First-principles data

Formula & Symmetry & Functional & Result \\
\hline
PbO & P4/nmm & r2SCAN+U & net moment per formula unit 0.00 μB \\
monoclinic Ge1 Nb2 Te4 & C2/m & r2SCAN+rVV10 & net moment m per formula unit 0.00 Bohr magnetons \\
CoN & Fm-3m & MS-PBEl & magnetic moment 0.00 μB/formula unit \\
Zn3Ti2O7 & Cmc21 & r2SCAN & net moment per formula unit 0.00 μB \\
orthorhombic MnP3O9 (manganese tris(metaphosphate)) & Pccn & r2SCAN+U & total magnetic moment per formula unit 0.00 μB \\
Lu2SeS2 & Fddd & r2SCAN+rVV10 & total magnetic moment 0.00 μB per formula unit \\
monoclinic Cl1 O3 Ti1 Y1 & C2/m & PBEsol & total magnetic moment per formula unit 0.00 μB \\
orthorhombic Ca3 Mg1 Pd3 & Cmcm & PBEsol & total spin moment 0.00 μB per formula unit \\